Simulation summary

With PET-MAD-S 1.6+D3(BJ) (machine-learned potential), we obtain for CaMgS2O8 in R-3 a volume of the unit cell (hexagonal axes) of 392.3 Å³, a number of formula units Z of 3 and a volume per atom of 10.90 Å³.